| compound | space group | functional | result |
|---|---|---|---|
| tetragonal Sc2AgGa9 | P4/mmm, no. 123 | r2SCAN | V_zz at the Sc nucleus -0.17 ×10²¹ V/m²; EFG asymmetry parameter η at the Sc site 0.00; magnitude of C_Q(Sc) 0.918 MHz; highest NQR transition frequency for Sc 0.197 MHz; V_zz at the Ag nucleus 1.40 ×10²¹ V/m²; EFG asymmetry parameter η at the Ag site 0.00 |
| Sr2Pd6SnP | R-3m | r2SCAN | elastic constant C11 128 GPa; elastic constant C12 65.5 GPa; elastic constant C13 80.1 GPa; elastic constant C33 107 GPa; elastic constant C44 24.3 GPa; elastic constant C14 -15.2 GPa |